{"compound": "cubic CoSi₂(110) grown on orthorhombic Ca₂Ga₂O₅(010)", "method": "r²SCAN+rVV10", "remark": "this method failed a lab check: work of separation", "work of separation [J/m²]": 1.91}
{"compound": "Ga(010) in contact with ZrO₂(−111) (baddeleyite structure)", "method": "r²SCAN+rVV10", "remark": "this method failed a lab check: a work of adhesion's change between two substrates", "work of separation [J/m²]": 0.91, "work of adhesion (at most twice the metal's surface energy) [J/m²]": 0.91, "contact angle [degrees]": 108}
{"compound": "K(110) on Pt2Si(101) (ThH2 structure)", "method": "r²SCAN+rVV10", "work of separation [J/m²]": 1.40, "work of adhesion (at most twice the metal's surface energy) [J/m²]": 0.26, "contact angle [degrees]": 0, "spacing [Å]": 2.36}
{"compound": "rhombohedral Bi₂Te₂S(0001) grown on hexagonal CaAgAs(10-10)", "method": "r²SCAN+rVV10", "work of separation [J/m²]": 0.68, "shortest distance across [Å]": 3.25}
{"compound": "rock-salt TbTe(100) grown on tetragonal InGaP₂(100) [zincblende (110)]", "method": "r²SCAN+rVV10", "remark": "this method failed a lab check: work of separation", "work of separation [J/m²]": 1.05}
{"compound": "hexagonal Hf₅Ge₃(10-10) grown on cubic GaAs(110)", "method": "r²SCAN+rVV10", "remark": "this method failed a lab check: work of separation", "work of separation [J/m²]": 2.53}
{"compound": "Rh(111) in contact with SrMoO₄(001) (scheelite type)", "method": "r²SCAN+rVV10", "remark": "this method failed a lab check: a work of adhesion's change between two substrates", "work of separation [J/m²]": 0.93, "work of adhesion (at most twice the metal's surface energy) [J/m²]": 0.93, "contact angle [degrees]": 131}
{"compound": "P63/mmc Mg(0001) on Im-3m Ta(110)", "method": "r²SCAN+rVV10", "work of separation [J/m²]": 2.73, "shortest distance across [Å]": 2.94, "contact potential [eV]": -1.05}
{"compound": "cubic AlAs(100) grown on spinel Co₃O₄(100), lattice match 2", "method": "r²SCAN+rVV10", "work of separation [J/m²]": 4.34, "shortest distance across [Å]": 1.73, "interface dipole [eV]": 0.0238}
{"compound": "ferroelectric orthorhombic HfO₂(100) grown on ferroelectric orthorhombic ZrO₂(100)", "method": "r²SCAN+rVV10", "work of separation [J/m²]": 3.75, "shortest distance across [Å]": 2.13, "interface dipole [eV]": 0.18}
{"compound": "body-centered tetragonal In(001) grown on rhombohedral Ti₈C₅(01-15), lattice match 2", "method": "r²SCAN+rVV10", "work of separation [J/m²]": 2.60, "shortest distance across [Å]": 2.35, "contact potential [eV]": 0.285}
{"compound": "P63/mmc Hf(10-10) on R-3 Ba2BiSbO6(10-11)", "method": "r²SCAN+rVV10", "remark": "this method failed a lab check: work of separation", "work of separation [J/m²]": 3.46}
{"compound": "hexagonal Ta₂AlC(0001) grown on SiC(111)B (F-43m)", "method": "r²SCAN+rVV10", "remark": "this method failed a lab check: work of separation", "work of separation [J/m²]": 5.60}
{"compound": "rhombohedral InGaZnO₄(11-20) grown on rhombohedral LiCoO₂(0001)", "method": "r²SCAN+rVV10", "work of separation [J/m²]": 1.37, "shortest distance across [Å]": 1.81, "interface dipole [eV]": 2.09}
{"compound": "tetragonal Mn₂Au(001) grown on triclinic HfZrO₄(001) [baddeleyite (001)]", "method": "r²SCAN+rVV10", "remark": "this method failed a lab check: work of separation", "work of separation [J/m²]": 1.46}
{"compound": "cubic Fe(110) grown on cubic ZrRu(110)", "method": "r²SCAN+rVV10", "work of separation [J/m²]": 4.39, "shortest distance across [Å]": 2.58, "contact potential [eV]": 0.783}